Calculated properties

| compound | space group | theory | result |
|---|---|---|---|
| PtTe(0001) grown on ZrS2(0001) | - | r2SCAN+rVV10 | shortest distance across the interface 3.38 Å; interface dipole barrier -0.70 eV |
| cubic AsNa3S3 | P213, #198 | DFT (r2SCAN) | isochoric specific heat capacity (298 K) 0.679 J g⁻¹ K⁻¹ |